Calculated properties

1. K2EuSiSe5 in P2_1/c: r2SCAN total magnetic moment 7.00 μB/formula unit
2. Cu3BSe3 in Pnma: HSE06+D3 total magnetic moment 0.00 μB/formula unit
3. CsCl-type RuGa: r2SCAN+D4 total magnetic moment per formula unit 0.00 μB
4. CrO(AsO4) in Cc: r2SCAN total magnetic moment 0.00 μB per formula unit
5. Nb3Te2 in I4/mmm: r2SCAN+D4 total magnetic moment 0.00 μB per formula unit
6. CaCu2O2 in Pnma: r2SCAN magnetic moment 0.00 μB/formula unit
7. Gd3Pt6NiC2 in P63/mmc: PBE+U (remark: another spin order may be lower) magnetic moment 22.02 μB per formula unit
8. Na2ZnAl2O5 in C2/m: r2SCAN total spin moment 0.00 μB/formula unit
9. Fe2AuF3 in C2: r2SCAN+U magnetic moment 0.00 μB per formula unit
10. CuCdO2 in I4/mcm: r2SCAN+U net moment 0.00 μB/formula unit
11. anti-Th3P4-type La4Sb3: r2SCAN net moment per formula unit 0.00 μB
12. TiNb3Co8Al4 in Pm-3m: r2SCAN (remark: another spin order may be lower) total moment μ_tot 7.00 μB per formula unit